Computed values

With r2SCAN + SOC, we obtain for the Ni-Pt-Ag compound Ni2Pt3Ag (P4/mmm) a MAE per unit volume of -4.04 MJ/m³, a MCA energy of -1.1 meV per magnetic atom and a spin magnetization of 0.39 T.